Cu2MgGeTe4 in I-42m, temperature: 300 by derived from AMSET without the carriers' screening of phonons (r2SCAN's bands fitted to HSE06's, with spin-orbit coupling), and from the phonons' Boltzmann equation (r2SCAN) → peak n-type ZT at 600 K with the lattice thermal conductivity scaled from 300 K 0.38